{"formula": "AlIn5P4Sb2", "sg": "P3m1, No. 156", "xc": "r2SCAN", "a [angstrom]": 4.269, "cell length c [angstrom]": 21.10}